Computed values

rhombohedral SSeSn$_2$ (R$\bar{3}$m, rhombohedral) by TPSS => unit cell volume (hexagonal axes) 312.6 Å³, number of formula units Z 3
orthorhombic As$_2$Ga$_3$InP$_2$ (Pmm2, orthorhombic) by PBEsol => unit cell volume 180.7 Å³, number of atoms in the cell 8, volume per atom 22.59 Å³